First-principles data

Measurements on LiNbO3 (R3c) find a smallest direct gap of 4.0 eV (single crystal, 298 K, direct transition) and a band gap of 4.2 eV (trigonal, single crystal). GW (G₀W₀@r²SCAN) predicts that trigonal lithium niobate has a calculated Eg (direct) of 5.44 eV, a quasi-particle pole strength at the valence band top of 0.75, a quasiparticle renormalization factor Z at the CBM of 0.79, a calculated SOC-corrected band gap of 5.33 eV and a calculated minimum direct band gap with spin-orbit coupling of 5.41 eV.